Computed values

## LaCo2B2 (I4/mmm)
PBE results
unit-cell volume: 133.4 Å³
number of atoms in the cell: 10